compound	symmetry	case	functional	result
Ca₃TeS₂	P3̄m1	electrons	r²SCAN + SOC	highest power factor over relaxation time (300 K) 11 ×10¹⁰ W/(m K² s); highest power factor over relaxation time (600 K) 30 ×10¹⁰ W/(m K² s); highest power factor over relaxation time (900 K) 51 ×10¹⁰ W/(m K² s)
Ti2PdPtCu2In2	P-4m2	-	DFT (r2SCAN)	states at the Fermi level 0.47 per eV per atom